Computed values

RuIrGaGe [F-43m]
functional: DFT (r2SCAN)
Ru 4d PDOS at EF (states/eV/Ru atom): 0.19
Ir 5d PDOS at EF (states/eV/Ir atom): 0.12
Ga 4s PDOS at EF (states/eV/Ga atom): 0.026
Ga 4p PDOS at EF (states/eV/Ga atom): 0.034
Ge 4s PDOS at EF (states/eV/Ge atom): 0.047
Ge 4p PDOS at EF (states/eV/Ge atom): 0.027

Tl2BiSbS4 [Imma]
functional: r2SCAN+rVV10
Re εr at 633 nm wavelength: 21
imaginary part of the dielectric function at 633 nm: 12

Mn₂TaO₅ [Cmcm, No. 63]
functional: DFT (r2SCAN)
average on-site plus induced spin moment μs per Mn: 4.49 Bohr magnetons

LaMnAgGe₂ [I-4m2, No. 119]
functional: DFT (r2SCAN)
Ge quadrupolar coupling magnitude: 41.8 MHz
highest Ge NQR frequency: 6.67 MHz

Ca₂AuN [Cmcm, No. 63]
functional: DFT (r2SCAN)
principal component of the electric field gradient at the nitrogen site: -1.34 ×10²¹ V/m²
N quadrupolar coupling magnitude: 0.660 MHz
highest N NQR frequency: 0.545 MHz

MgC₂ [P4₂/mnm, No. 136], +1.6% equibiaxial strain in (001), other strain components zero
functional: MS2
median of the energy distribution of optical transitions: 6.989 eV
ΔE vs. the undeformed cell: 4.616 meV per atom
average in-plane normal stress (+ tensile, − compressive): 3.878 GPa

Na3AgF6 [P21/c]
functional: DFT (r2SCAN)
net magnetic moment μ: 0.20 Bohr magnetons per atom

MgGeN₂ [I-42d, No. 122]
functional: DFT (PBEsol)
lowest q = 0 optical phonon frequency ν_opt (minus sign if imaginary): 249.5 cm^-1
average high-frequency dielectric constant: 5.098
average κL at 300 K: 59.81 W/(m·K)
κL (⊥ c, 300 K): 58.91 W/(m·K)
κL along the c axis at 300 K: 61.62 W/(m·K)
lattice thermal conductivity (κxx + κyy + κzz)/3 at 300 K with one isotope per element: 66.28 W/(m·K)